Within r2SCAN+U, CaCoF6 (R-3, rhombohedral) is found to have a unit cell volume (hexagonal axes, Z = 3) of 314.6 Å³.
CsLiF2 (C2/c, monoclinic) was studied in r2SCAN, where its cell volume (32 atoms) equals 566.4 Å³ and its volume per atom equals 17.70 Å³.
Within r2SCAN, δ-niobium nitride is found to have a conventional cell volume of 85.83 Å³ and a number of formula units Z of 4.
Sc3Hf2Sb3 (P63/mcm, hexagonal) was studied in r2SCAN+rVV10, where its conventional cell volume (Z = 2) equals 354.9 Å³ and its volume per atom equals 22.18 Å³.
Li3Ru5Si2 (R-3m, rhombohedral) was studied in r2SCAN, where its unit cell volume (hexagonal axes, 30 atoms) equals 360.9 Å³ and its volume per atom equals 12.03 Å³.
TaSiC2 (P3m1, trigonal) was studied in PET-OMAD-S (machine-learned potential), where its unit-cell volume (Z = 3) equals 146.4 Å³.
Within r2SCAN, Hf4TiW (Amm2) is found to have a volume of the conventional unit cell (Z = 2) of 244.6 Å³.
MnPd15PS15 (P1) was studied in r2SCAN, where its conventional cell volume (32 atoms) equals 557.8 Å³.